DFT results

According to DFT-r2SCAN, Sc2Na3SbSe6 (space group C2/m) has a Sc–Se nearest-neighbor distance of 2.74 angstrom, a Sb–Se nearest-neighbor distance of 2.85 angstrom and a Na–Se nearest-neighbor distance of 2.94 angstrom. At the r2SCAN+rVV10 level, MgFr2Te2 (space group Ibam) shows a Mg–Te nearest-neighbor distance of 2.82 angstrom and a Fr–Te nearest-neighbor distance of 3.92 angstrom.